| Formula | Space group | Case | Method | Remark | Result |
|---|---|---|---|---|---|
| YWN3 | #15 | Mg_Y center, Wyck. 4e, frac. coords [0, 0.09, 0.25] | r2SCAN with HSE06 band edges | further charges may be stable | unpaired electron count at charge +1 0.00; unpaired electron count at charge 0 1; unpaired electron count at charge -1 0.00 |
| chalcopyrite CdSiAs2 | - | As_i center | r2SCAN with HSE06 band edges | - | unpaired electron count at charge +1 0.00; unpaired electron count at charge 0 1; unpaired electron count at charge -1 0.00 |
| Y6MoO12 | R-3 | Y vacancy | r2SCAN with HSE06 band edges | further charges may be stable | unpaired electron count at charge +1 0.00; unpaired electron count at charge -2 1; unpaired electron count at charge -3 0.00 |
| Cd3Se2S | #9 | substitutional vanadium on the Cd site, 4a (0, 0.08, 0) | r2SCAN+rVV10 with HSE06 band edges | - | unpaired electron count at charge +1 2; unpaired electron count at charge 0 3 |
| geikielite (MgTiO3) | R-3 | Mg on Ti's site | r2SCAN with HSE06 band edges | - | unpaired electron count at charge +1 1; unpaired electron count at charge 0 0.00; unpaired electron count at charge -1 1; unpaired electron count at charge -2 0.00 |
| Ag2Ti4O9 | C2/m | Ti on Ag's site, site 4i at 0.02 0 0.38 | r2SCAN with HSE06 band edges | further charges may be stable | unpaired electron count at charge +3 0.00; unpaired electron count at charge +2 1; unpaired electron count at charge 0 1 |
| cubic InN | - | Mn_In center | r2SCAN with HSE06 band edges | further charges may be stable | unpaired electron count at charge +2 2 |
| ScOCl | Pmmn | Cl on O's site | r2SCAN+rVV10 with HSE06 band edges | further charges may be stable | unpaired electron count at charge +1 0.00; unpaired electron count at charge 0 1; unpaired electron count at charge -1 0.00 |
| Mg2NbN3 | C2/c | interstitial Nb | r2SCAN with HSE06 band edges | further charges may be stable | unpaired electron count at charge +5 0.00; unpaired electron count at charge +3 0.00; unpaired electron count at charge +2 1; unpaired electron count at charge 0 3 |
| Cu2MoS4 | #111 | S_i center | r2SCAN+rVV10 with HSE06 band edges | - | unpaired electron count at charge +1 1; unpaired electron count at charge 0 0.00; unpaired electron count at charge -1 1 |
| AgMoO2(PO4) | #14 | V_O center, Wyck. 4e, frac. coords [0.04, 0.16, 0.76] | r2SCAN with HSE06 band edges | - | unpaired electron count at charge +2 0.00; unpaired electron count at charge +1 1; unpaired electron count at charge 0 0.00 |
| Sr3In2P4 | #58 | C_P center, 4g site at (0.24, 0.57, 0) | r2SCAN+rVV10 with HSE06 band edges | - | unpaired electron count at charge 0 1; unpaired electron count at charge -1 0.00 |